DFT results

## Ir2Sc2La [I4/mmm]
r2SCAN results
heat of formation: -0.9 eV per atom

## C2/c SrAl4O7(001) on Fm-3m Mg2Si(110)
r²SCAN+rVV10 results
ideal work of separation (W_sep): 1.50 J m-2
minimum distance across the interface d_min: 1.99 Å
interface dipole barrier: -0.21 eV

## Ni4Ti2ZrAs4 [Pm]
r2SCAN results
maximum ρλ over the transport axes: 163 ×10⁻¹⁶ Ω m²

## anti-Ruddlesden-Popper Ca4Sb2O, Ca vacancy, Wyckoff 4c, x = 0, y = 0.5, z = 0, in the chemical potential limit that most favors the defect
r²SCAN+rVV10 with HSE06 band edges results
defect formation energy at mid-gap: 0.50 eV

## WN2 [Fd-3m]
HSE06 results
wavenumber of the lowest-lying optical phonon at the Brillouin zone centre (negative if imaginary): 78.96 cm^-1

## ordered PuBr0.5Cl2.5 [Pm]
r²SCAN+rVV10 results
Pu-site μ_spin magnitude (incl. SOC): 4.60 μB

## PdKRb2Cl5F [Cm]
r2SCAN results
wavenumber of the lowest-lying optical phonon at the Brillouin zone centre (negative if imaginary): 20.96 cm^-1

## Ni2Sc5 [C2/c]
r2SCAN results
cell volume per atom: 20 A^3/atom

## BaPdZrS3 [P21/m]
r2SCAN results
reflectance at 450 nm: 30 %
reflectance at 550 nm: 32 %
reflectance at 633 nm: 31 %
reflectance at 650 nm: 30 %

## TlPS3 [Immm], on the lattice of CsPS3
revPBE0 results
calculated minimum vertical band gap: 3.731 eV

## AgTmS2 [I4_1md]
r2SCAN results
4d-projected electron count per Ag site in the occupied bands: 9.9
occupied Ag 4d band center relative to the valence band maximum: -3.71 eV
5d-projected electron count per Tm site in the occupied bands: 1.8
3p-projected electron count per S site in the occupied bands: 4.8
occupied S 3p band center relative to the valence band maximum: -3.48 eV

## Ir4Cu3CaO12 [Im-3]
r2SCAN results
ε2^inter(0.5 eV): 20
ε2^inter(0.75 eV): 17
ε2^inter(1 eV): 11
ε2^inter(1.25 eV): 5.5
ε2^inter(2 eV): 4.6